r²SCAN+rVV10 gives Sn$_4$S$_2$OSe$_3$Te$_2$ in Pm, monoclinic (+0.8% equibiaxial strain in (001)) an a-axis length of 6.521 Å, a b-axis lattice constant of 3.808 Å, a c lattice constant of 12.44 Å, a mass density of 5.630 g/cm3, an average nearest-neighbour interatomic distance of 2.577 Å and a shortest S–neighbor distance in the first coordination shell of 2.596 Å.